Calculated properties

crystal & symmetry & functional & remark & result \\
\hline
CuNi6Pt & P4/mmm & OFR2 & another spin order may be lower & net moment m per formula unit 3.91 μB \\
AgSm3SiSe4S3 & P63 & r²SCAN+rVV10 & 4f moments left out & magnetic moment per formula unit 0.00 μB \\
Sn2ReMoTe8 & P3m1 & DFT (LDA) & - & magnetic moment 0.00 μB/formula unit \\
copper selenophosphate & Pmn21 & r²SCAN+rVV10 & - & magnetic moment per formula unit 0.00 μB \\
GdCuO3 & R-3c & hybrid DFT (HSE06) & other calculations of this phase find no net moment & total spin moment per formula unit 6.76 μB \\
SnTiCl6 & R3 & r²SCAN+rVV10 & - & magnetic moment 0.00 μB/formula unit \\
NbRaO3 & Pm-3m & DFT (r2SCAN) & the magnetic order is undecided & total magnetic moment per formula unit 0.13 μB \\
Fe2CaSi2O8 & P-3c1 & DFT (r2SCAN) & - & magnetic moment 0.00 μB/formula unit \\
Tl2B2Se7 & C2/c & HSE06+D3 & - & net moment m per formula unit 0.00 μB \\
thallium(III) chloride & P63/m & r²SCAN+rVV10 & - & magnetic moment 0.00 μB/formula unit \\
NbMoO5 & Amm2 & LAK & another spin order may be lower & M_tot 0.98 μB per formula unit \\
Ga4Zn3CdSb4Te4 & R3m & r²SCAN+rVV10 & - & magnetic moment 0.00 μB/formula unit \\
HfYLaSe5 & Pmc21 & r²SCAN+rVV10 & - & M_tot 0.00 μB per formula unit \\
Ag5CoF8 & R-3m & DFT (r2SCAN) & another spin order may be lower & total magnetic moment 4.00 μB per formula unit \\
Fe2O3·2H2O & C2 & DFT-PBE & - & total magnetic moment per formula unit 0.00 μB \\
NiCoFe & I4mm & DFT-PBEsol & - & net magnetic moment 4.75 μB per formula unit \\
AgLa3Sb2Te2 & I212121 & r²SCAN+rVV10 & - & total spin moment 0.00 μB/formula unit \\
NbTaNa2Te4 & Pmmn & r²SCAN+rVV10 & - & total magnetic moment 0.00 μB per formula unit \\
barium dimolybdate & Cc & DFT (r2SCAN) & - & net magnetic moment 0.00 μB/formula unit \\
UEuO3 & Pnma & DFT (r2SCAN) & - & total magnetic moment 9.0 μB per formula unit \\
SrLi6ON2 & R3m & DFT (r2SCAN) & - & magnetic moment 0.00 μB/formula unit \\
Mo2IrCo5 & Amm2 & rev-vdW-DF2 & other calculations of this phase find no net moment & magnetic moment 1.60 μB per formula unit \\
VZr3Se8 & R-3m & TM & another spin order may be lower & total spin moment 1.13 μB per formula unit \\
PbFeCo2 & Fm-3m & SCAN & - & magnetic moment 6.00 μB per formula unit \\
B2PS & P-3m1 & r²SCAN+rVV10 & - & M_tot 0.00 μB per formula unit \\
CdMn5Se6 & C2/m & LAK & not the ground state & net moment m per formula unit 25.01 μB \\
PtFe7 & I4/mmm & N12 & another spin order may be lower & magnetic moment per formula unit 18.21 μB \\
Co3Pd5 & P4/mmm & r²SCAN+rVV10 & - & net magnetic moment 7.83 μB per formula unit \\
NiCo2YB & P4/mmm & DFT (r2SCAN) & - & net moment 0.00 μB/formula unit \\
HfCu3Te4 & Pmc21 & rev-vdW-DF2 & - & net moment per formula unit 0.00 μB \\
MgCuZn4O6 & P3m1 & DFT-PBEsol & - & net magnetic moment 0.04 μB/formula unit \\
AgIn8P7F48 & P1 & DFT (r2SCAN) & - & total spin moment 0.00 μB per formula unit \\